Calculated properties

ZrSn(BO3)2 (R-3)
functional: derived from the RPA on the volume (on PBEsol's orbitals)
RPA mass density: 4.49 g/cm3